Q: What does r2SCAN+rVV10 with HSE06 band edges give for a missing Cd atom in MgCd4Te5 (magnesium cadmium telluride) in I-4m2 (site 4e at 0 0 0.2, in the growth that favours it most) (remark: further charges may be stable)?
A: The formation energy with Fermi level at valence band top (charge +2) is 1.66 eV, the formation energy with Fermi level at valence band top (charge 0) is 2.06 eV, the formation energy with Fermi level at valence band top (charge -1) is 2.36 eV and the formation energy with Fermi level at valence band top (charge -2) is 3.06 eV.